Simulation summary

P63/mmc Zr(0001) on Pnma SrCaSi(001); r2SCAN+rVV10 with HSE06 band edges (remark: this method failed a lab check: a barrier's change between two metals on one substrate); ΦBn: 0.363 eV; ΦBp: 0.479 eV
VP on CdS(0001); r2SCAN with HSE06 band edges (remark: this method failed its lab check); ΦBn: 0.38 eV; ΦBp: 1.79 eV
P4/mmm NbRu(101) on Pm-3m BaZrO3(100); r2SCAN+rVV10 with HSE06 band edges (remark: this method failed a lab check: a barrier's change between two metals on one substrate); ΦBn: 0.90 eV; ΦBp: 3.78 eV
titanium aluminide (101)–corundum-type alumina(11−20) interface; r2SCAN+rVV10 with HSE06 band edges; ΦBn: 3.03 eV
IrGe/aluminum nitride (10-10) contact; r2SCAN with HSE06 band edges (remark: this method failed its lab check); ΦBn: 3.05 eV; ΦBp: 2.55 eV
palladium silicide/cadmium selenide (000-1) contact; r2SCAN with HSE06 band edges (remark: this method failed a lab check: a barrier's change between two contacts on one III–V crystal; this method failed a lab check: a barrier's change between two nitrides or other such compounds on Si or Ge); ΦBn: 0.167 eV; ΦBp: 1.25 eV
bismuth(0001) [R-3m]/zinc pyrovanadate (110) [C2/m] contact; r2SCAN+rVV10 with HSE06 band edges (remark: this method failed a lab check: a barrier's change between two metals on one substrate); ΦBn: 0.398 eV; ΦBp: 3.05 eV
Ru on Ge(111); r2SCAN with HSE06 band edges; ΦBn: 0.47 eV; ΦBp: 0.18 eV [observed: Ru on Ge: Schottky barrier for electrons 0.38 eV (300 K, n-type)]
thallium(0001)–yttrium disilicate (110) interface; r2SCAN+rVV10 with HSE06 band edges; ΦBn: 2.19 eV
iron platinum (100) [P4/mmm]/scandium disilicate (110) [C2/m] contact; r2SCAN+rVV10 with HSE06 band edges (remark: this method failed a lab check: a barrier's change between two metals on one substrate); ΦBn: 1.23 eV; ΦBp: 5.16 eV
tantalum tetratelluride (110) [P4/mcc]/lanthanum oxide (110) [Ia-3] contact; r2SCAN+rVV10 with HSE06 band edges (remark: this method failed a lab check: a barrier's change between two metals on one substrate); ΦBn: 3.34 eV; ΦBp: 1.57 eV
TaIr/silicon(110) contact; r2SCAN with HSE06 band edges (remark: this method failed its lab check); ΦBn: 0.56 eV; ΦBp: 0.56 eV